First-principles data

formula & symmetry & functional & result \\
\hline
TaNbMoNi & F-43m & PBEsol & unit cell volume 244.9 Å³; number of formula units Z 4 \\
ZnCuYMg & F4̄3m, #216 & PBEsol & unit cell volume (Z = 4) 293.0 Å³ \\
MnCaSO₂ & P4/mmm, #123 & LDA & volume of the conventional unit cell 63.57 Å³; number of atoms in the cell 5; volume per atom 12.71 Å³ \\
CuPt-ordered Ga₂PAs & - & LDA & unit cell volume (hexagonal axes) 251.2 Å³; number of atoms in the cell 12 \\